First-principles data

* MgAl$_{10}$O$_{16}$ (P2/m, monoclinic): r2SCAN bulk elastic modulus 214 GPa